Simulation summary

crystal; space group; theory; cell volume V [Å³]; number of atoms in the cell
RuMn4Hf5; P4/mmm, tetragonal; PBEsol; 155.1; 10